Computed values

optB86b-vdW+SOC predicts that NbCo4Ge3 (space group I4/mmm, tetragonal) (remark: another spin order may be lower) has a net magnetic moment of 2.38 μB per formula unit.
r2SCAN+rVV10 predicts that Ru3Ga (space group Fm-3m, cubic) (remark: another spin order may be lower) has a net magnetic moment of 2.62 μB per formula unit.
DFT-r2SCAN gives TiIrGa (space group P-62m, hexagonal) a net magnetic moment of 0.00 μB per formula unit.
HSEsol gives delafossite LaCuO2 (space group R-3m, rhombohedral) a net magnetic moment of 0.00 μB per formula unit.